DFT (r2SCAN) run on GePtV (space group P2_1/m, No. 11) finished: V spin moment magnitude (with SOC) = 1.42 μ_B
DFT (r2SCAN) run on Ca2O6OsRu (space group P2_1/m, No. 11) finished: Ru spin moment magnitude (with SOC) = 0.88 μ_B, Os spin moment magnitude (with SOC) = 1.11 μ_B, O spin moment magnitude (with SOC) = 0.15 μ_B, net spin magnetic moment including spin–orbit interaction = 3.87 μB per formula unit
r2SCAN+U+rVV10 run on AuBr8Fe2Tl (space group P-1, No. 2) finished: Fe spin moment magnitude (with SOC) = 3.86 μ_B
DFT (r2SCAN) run on Hf2Cr4Ge5 (space group Ibam) finished: Cr spin moment magnitude (with SOC) = 2.79 μ_B
DFT (r2SCAN) run on AsMn2Sb (space group P-6m2, No. 187) finished: Mn spin moment magnitude (with SOC) = 3.84 μ_B, Sb spin moment magnitude (with SOC) = 0.18 μ_B, As spin moment magnitude (with SOC) = 0.15 μ_B, net spin magnetic moment including spin–orbit interaction = 7.49 μB per formula unit
r2SCAN+U run on Cu2F9NiTl3 (space group P-3m1, No. 164) finished: Cu spin moment magnitude (with SOC) = 0.75 μ_B, Ni spin moment magnitude (with SOC) = 1.73 μ_B
DFT (r2SCAN) run on LiMnOTe (space group Pmma) finished: Mn spin moment magnitude (with SOC) = 3.16 μ_B
r2SCAN+rVV10 run on (O2)BiF6 (space group P-1) finished: O spin moment magnitude (with SOC) = 0.28 μ_B
r2SCAN+U+rVV10 run on CsI3Ni (space group P6_3/mmc, No. 194) finished: Ni spin moment magnitude (with SOC) = 1.53 μ_B
DFT (r2SCAN) run on TiW4 (space group C2/m, No. 12) finished: Ti spin moment magnitude (with SOC) = 0.21 μ_B
r2SCAN+rVV10 run on CeSnTe4Tl2 (space group P2/m, No. 10) finished: Ce spin moment magnitude (with SOC) = 0.80 μ_B
r2SCAN+U run on Ac2MnNiO6 (space group C2/m, No. 12) finished: Ni spin moment magnitude (with SOC) = 1.63 μ_B, Mn spin moment magnitude (with SOC) = 2.75 μ_B, net spin magnetic moment including spin–orbit interaction = 5.00 μB per formula unit
r2SCAN+U run on Ac2MoO6Y (space group P2_1/c, No. 14) finished: Mo spin moment magnitude (with SOC) = 1.75 μ_B
r2SCAN+rVV10 run on At6PaRb2 (space group Fm-3m, No. 225) finished: Pa spin moment magnitude (with SOC) = 1.00 μ_B
r2SCAN+U+rVV10 run on Cl6GaSnTi (space group C2, No. 5) finished: Ti spin moment magnitude (with SOC) = 0.83 μ_B, net spin magnetic moment including spin–orbit interaction = 1.00 μB per formula unit
DFT (r2SCAN) run on MnNi3Pt12 (space group P4/mmm, No. 123) finished: Mn spin moment magnitude (with SOC) = 4.09 μ_B, Ni spin moment magnitude (with SOC) = 1.02 μ_B
r2SCAN+rVV10 run on antifluorite K2ReBr6 (space group Fm-3m) finished: Re spin moment magnitude (with SOC) = 1.91 μ_B
r2SCAN+rVV10 run on CaCl8Pu2Rb (space group P2/m, No. 10) finished: Pu spin moment magnitude (with SOC) = 4.94 μ_B, net spin magnetic moment including spin–orbit interaction = 10.72 μB per formula unit
DFT (r2SCAN) run on Mn4TaTi (space group F-43m, No. 216) finished: Ti spin moment magnitude (with SOC) = 0.37 μ_B, Mn spin moment magnitude (with SOC) = 2.23 μ_B
r2SCAN+rVV10 run on Br6InPbPu (space group P-31c, No. 163) finished: Pu spin moment magnitude (with SOC) = 4.64 μ_B, net spin magnetic moment including spin–orbit interaction = 4.86 μB per formula unit
r2SCAN+U run on PbMn2F8 (space group I-42m) finished: Mn spin moment magnitude (with SOC) = 3.28 μ_B, net spin magnetic moment including spin–orbit interaction = 8.00 μB per formula unit
r2SCAN+U run on Ac2NiO8Os (space group P-1, No. 2) finished: Ni spin moment magnitude (with SOC) = 1.51 μ_B
r2SCAN+rVV10 run on RbTlBiBr6 (space group P312) finished: Tl spin moment magnitude (with SOC) = 0.27 μ_B
r2SCAN+rVV10 run on Cs3NpPb2S6 (space group C2/m, No. 12) finished: Np spin moment magnitude (with SOC) = 2.21 μ_B